| Formula | Space group | Theory | Valence spin splitting [meV] | Valence spin splitting coefficient α [eV Å] | Conduction spin splitting [meV] | Conduction spin splitting coefficient α [eV Å] |
|---|---|---|---|---|---|---|
| C26H46Si2 | P-1 | r2SCAN + SOC | 0.00 | 0.00 | 0.00 | 0.00 |
| Bi1 Cl4 N3 S4 | P-1 | r2SCAN + SOC | 0.00 | 0.00 | 0.00 | 0.00 |
| Cs1 F6 Hf1 Rb1 | P-31c | r2SCAN + SOC | 0.00 | 0.00 | 0.00 | 0.00 |
| As1 H1 O5 Te1 | P21/c | r2SCAN + SOC | 0.00 | 0.00 | 0.00 | 0.00 |
| O2 Pd1 | P-3m1 | r2SCAN + SOC | 0.00 | 0.00 | 0.00 | 0.00 |
| As2 Li2 Th1 | P-3m1 | r2SCAN + SOC | 0.00 | 0.00 | 0.00 | 0.00 |
| Cl8 Na3 Pb1 Tl3 | R-3m | r2SCAN + SOC | 0.00 | 0.00 | 0.00 | 0.00 |
| K3PaF8 | I4/mmm | r2SCAN + SOC | 0.00 | 0.00 | 0.00 | 0.00 |